DFT results

titanium oxide (Ti6O) (No. 162) | DFT (PBEsol) | theoretical energy band gap 0.0 eV
yttrium ruthenium iridium germanide (Y2RuIr3Ge4) (No. 115) | DFT (r2SCAN) | average atomic basin volume of yttrium from Bader analysis 15.2 Å3 | average atomic basin volume of ruthenium from Bader analysis 18.9 Å3 | average atomic basin volume of iridium from Bader analysis 23.1 Å3 | average atomic basin volume of germanium from Bader analysis 14.7 Å3